DFT results

compound	symmetry	case	method	remark	result
Zn3FeInO6	R3m	-	r2SCAN+U	-	second-order elastic constant C11 243 GPa; second-order elastic constant C12 145 GPa; second-order elastic constant C13 111 GPa; second-order elastic constant C33 255 GPa; second-order elastic constant C44 47.8 GPa; second-order elastic constant C14 -4.7 GPa
TaReSi	P-62m	-	r2SCAN meta-GGA	-	interband part of Im ε(ω) at a photon energy of 0.5 eV 60; interband part of Im ε(ω) at a photon energy of 0.75 eV 40; interband part of Im ε(ω) at a photon energy of 1 eV 35; interband part of Im ε(ω) at a photon energy of 1.25 eV 21; interband part of Im ε(ω) at a photon energy of 1.5 eV 15; interband part of Im ε(ω) at a photon energy of 2 eV 20
CeAgSb2	P4/nmm	-	r2SCAN+rVV10	-	interband part of Im ε(ω) at a photon energy of 3 eV 14; interband part of Im ε(ω) at a photon energy of 5 eV 8.1
Fm-3m SrF2(110) on Fd-3m Ca2Nb2O7(110)	-	-	r2SCAN+rVV10	-	W_sep 0.63 J m-2; minimum interfacial distance 2.10 Å; interfacial dipole -1.29 eV
Rb2ZrSi3O9	P63/m	-	r2SCAN meta-GGA	-	formation energy per atom -3.1 eV atom⁻¹
TaRuAs	F-43m	(110) surface plane, outermost layer TaRuAs, subsurface TaRuAs	r2SCAN meta-GGA	-	tensile surface stress τ averaged over in-plane directions 2.7 N/m
Mg2Ti2Ir3	R-3m	-	r2SCAN meta-GGA	-	magnitude of CQ(Ti) 24.7 MHz; highest ν_NQR(Ti) 5.29 MHz
Zr6Ta3Ir2Rh	Cmmm	-	r2SCAN meta-GGA	-	density of electronic states g(E) within roughly 0.4 eV on either side of the Fermi level 0.837 states/eV per atom; frequency of the highest optical mode at Γ in the computed cell 214.6 cm⁻¹; excess enthalpy over a mechanical mixture of P4/mmm Zr2TaRh and P4/mmm Zr2TaIr -5.093 meV atom⁻¹
Fe2Rh4ZnAl	P4/mmm	-	r2SCAN meta-GGA	-	total magnetic moment per atom 1.1 μB/atom
BaRh2SnGe	I4mm	-	r2SCAN meta-GGA	-	interband part of Im ε(ω) at a photon energy of 0.5 eV 23; interband part of Im ε(ω) at a photon energy of 0.75 eV 25; interband part of Im ε(ω) at a photon energy of 1 eV 21; interband part of Im ε(ω) at a photon energy of 1.25 eV 20; interband part of Im ε(ω) at a photon energy of 1.5 eV 27; interband part of Im ε(ω) at a photon energy of 2 eV 14
LiSi3N4	Cm	-	r2SCAN meta-GGA	-	formation energy per atom -1.1 eV atom⁻¹
Ce2HTe2F	P-6m2	-	r2SCAN meta-GGA	-	fully spin-polarised energy range at the top of the valence band 1.04 eV; energy separation between the spin-up and spin-down conduction band minima 0.34 eV
La2RhPt7P	Amm2	-	r2SCAN meta-GGA	-	P-site Vzz 4.51 ×10²¹ V/m²; η of the EFG at P 0.74
LaBS3	Pna21	electrons	r2SCAN + SOC	-	largest ratio of power factor to scattering time at room temperature 17 ×10¹⁰ W/(m K² s); largest ratio of power factor to scattering time at 600 K 21 ×10¹⁰ W/(m K² s); largest ratio of power factor to scattering time at 900 K 21 ×10¹⁰ W/(m K² s)
Fr3EuF6	R-3m	-	r2SCAN meta-GGA	-	first-neighbor distance r(Eu–F) 2.23 Å; first-neighbor distance r(Fr–F) 2.99 Å
TiMo2	Fd-3m	-	DFT-LDA	-	V/N 16 Å^3/atom
NaZnAsO4	P6_3	-	r2SCAN meta-GGA	-	effective mass of conduction electrons within the a–b plane 0.41 m_0; electron effective mass along [001] 0.46 m_0
Sc(TeO3)Cl	Pnma	-	r2SCAN meta-GGA	-	E_hull 0.0 meV atom⁻¹; cohesive energy Ec 4.92 eV atom⁻¹; mass density 4.09 g/cm³; formation energy per atom including spin-orbit coupling -2.224 eV atom⁻¹
Ti2Cu3Ag3	Pmm2	1 + 1 superlattice	AM05	-	density of electronic states g(E) within roughly 0.4 eV on either side of the Fermi level 0.672 states/eV per atom
Th2S3-type Ti2O3	-	-	r2SCAN+U	-	me* (DOS) 5.0 m_0; effective density of states for electrons at room temperature 2.8e+20 cm⁻³; separation between the lowest conduction band and the next one of the same spin 0.00 eV; mh* 3.7 m_0; m*_DOS,h 3.8 m_0; effective density of states in the valence band at room temperature 1.9e+20 cm⁻³
ErPtAl	Pnma	(001) surface plane, outermost layer Er, subsurface Pt	r2SCAN meta-GGA	-	tensile surface stress τ averaged over in-plane directions 1.9 N/m
Ag2TeF6	P4_2/mnm	negative charge carriers (e⁻)	HSE06 + SOC	-	S at carrier concentration 1e+18 cm⁻³ and T = 900 K -779 μV/K; S at carrier concentration 1e+19 cm⁻³ and T = 900 K -581 μV/K; S at carrier concentration 1e+20 cm⁻³ and T = 900 K -382 μV/K; S at carrier concentration 1e+21 cm⁻³ and T = 900 K -183 μV/K
K2CuTaS4	Fddd	-	r2SCAN+rVV10	-	K-site Vzz 0.69 ×10²¹ V/m²; η of the EFG at K 0.41; magnitude of CQ(K) 1.01 MHz; highest ν_NQR(K) 0.517 MHz; Cu-site Vzz -1.54 ×10²¹ V/m²; η of the EFG at Cu 0.50
Hg2GaCl	P2_1/m	-	HSE06 hybrid DFT	-	computed bandgap energy 0.0 eV
Sr2Co(BO3)2	C2/m	-	PBEsol+U	-	static dielectric constant 11
FrSrAs	P4/nmm	-	HSE06 hybrid DFT	-	computed bandgap energy 1.4 eV
La3AlO6	Cmc2_1	Al_La defect, site 8b at 0.19 0.39 0.04	r2SCAN with HSE06 band edges	-	zero-phonon line for electron capture in charge state +2 4.34 eV; reorganization energy for electron capture by the q = +2 defect 3.54 eV; avg. phonon energy (e⁻ capture at q = +2) 59 meV; HR factor S, lower limit (e⁻ capture, charge state +2) 59.6; classical barrier for nonradiative electron capture in the +2 charge state 0.04 eV
NbWCo2	P-1	-	r2SCAN meta-GGA	the magnetic order is undecided	site magnetic moment (max.) 1.98 μB; net magnetization 0.75 T; absolute value of the spin polarization at EF 21 %; energy of the lowest non-ferromagnetic order relative to the ferromagnetic state 0.0 meV per magnetic atom
TiNiCuZn	F-43m	Zr_Ti defect, 1 in 8	DFT (PBEsol)	-	density of electronic states g(E) within roughly 0.4 eV on either side of the Fermi level 0.702 states/eV per atom
C14H24Cl12MnN8Nb6	Fm-3m	-	r2SCAN+rVV10	-	Mn magnetic moment 4.23 μB
SrSn2Cl6·5H2O	C2/c	v_O defect, site 4e at 0 0.22 0.25, in equilibrium with the phases into which the crystal would decompose	r2SCAN+rVV10 with HSE06 band edges	further charges may be stable	defect formation energy with EF halfway between the VBM and CBM 0.91 eV
F-43m InSb(110) on C2/m In2Si2O7(010)	-	-	r2SCAN+rVV10 with HSE06 band edges	-	valence band offset of the film with respect to the substrate 3.35 eV